Formula, Space group, Functional, Result
PSI, "P2_12_12_1, No. 19", r²SCAN+rVV10, conventional cell volume 348.7 Å³; number of atoms in the cell 12
Bi2Sb2TeSe5, "P2_1/m, No. 11", r²SCAN+rVV10, conventional cell volume 582.8 Å³; number of formula units Z 2; volume per atom 29.14 Å³
AuAgCs3I, "C2/c, No. 15", PBEsol, conventional cell volume (24 atoms) 1224 Å³
ZrTeFI, "R3m, No. 160", rVV10, "conventional cell volume (hexagonal axes, Z = 3) 308.8 Å³"
Al3NAs2, "P3m1, No. 156", PBE, conventional cell volume (Z = 1) 113.0 Å³
YAg3Te3, R3m, r²SCAN+rVV10, "conventional cell volume (hexagonal axes, 21 atoms) 600.4 Å³"
LaPd2B2C, I4/mmm, r2SCAN, conventional cell volume (Z = 2) 161.4 Å³
InGaZnO4, R3m, PBE, conventional cell volume (hexagonal axes) 257.7 Å³; number of atoms in the cell 21; volume per atom 12.27 Å³
Zr5Si2Bi, "I4/mcm, No. 140", r2SCAN, conventional cell volume 661.1 Å³; number of atoms in the cell 32; volume per atom 20.66 Å³
AlNiRuTi, "P4mm, No. 99", AM05, conventional cell volume (4 atoms) 52.64 Å³
InBe2Si2N5, "P6_3mc, No. 186", r2SCAN, conventional cell volume (Z = 2) 192.0 Å³
EuLiPSe4, "Ama2, No. 40", LAK, conventional cell volume (Z = 4) 758.5 Å³; volume per atom 27.09 Å³
Ga4Pt4MgCaBa2, "C2/m, No. 12", PBEsol, conventional cell volume 525.8 Å³; number of atoms in the cell 24
Hf2Ba3O7, "I4/mmm, No. 139", HSE06+D3, conventional cell volume (24 atoms) 389.5 Å³
Sn6Cu3Ag2Pd, "P3m1, No. 156", PET-OMAD-S (machine-learned potential), conventional cell volume 238.0 Å³; number of atoms in the cell 12
CrWV2, "Immm, No. 71", r2SCAN, conventional cell volume (Z = 2) 107.0 Å³